r²SCAN predicts that the Nb–Sn antisite pair in A15 niobium-three-tin (charge: 0) has a site-exchange energy for two neighboring atoms of 0.56 eV.
r²SCAN gives the Ge–Pd antisite pair in La3Pd4Ge4 (space group Immm, no. 71) (charge: 0) a site-exchange energy for two neighboring atoms of 0.66 eV.
r²SCAN gives In and Ni on each other's sites in LaNi2In (space group Pmma) (charge: 0) a site-exchange energy for two neighboring atoms of 1.21 eV.
r²SCAN predicts that Al and Y on each other's sites in YAl3N4 (space group Cm) (charge: 0) has a site-exchange energy for two neighboring atoms of -1.92 eV.
r²SCAN+U gives Ni and Sr on each other's sites in SrNi4O8 (space group R-3m) (charge: 0) (remark: ends as another defect, in which an exchanged atom lies far from the site that it was given) a site-exchange energy for two neighboring atoms of 4.33 eV.
r²SCAN predicts that the Ba–Ca antisite pair in ordered Ba1.5Ca0.5Sn (space group Ibam, no. 72) (charge: 0) has a site-exchange energy for two neighboring atoms of 0.21 eV.
r²SCAN gives the Ca–Ga antisite pair in CaGa4O7 (space group C2/c, no. 15) (charge: 0) a site-exchange energy for two neighboring atoms of 2.67 eV.
r²SCAN+U gives the Ni–V antisite pair in Ni(VO)2(PO4)2·4H2O (space group I4/m, no. 87) (charge: 0) a site-exchange energy for two neighboring atoms of 0.68 eV.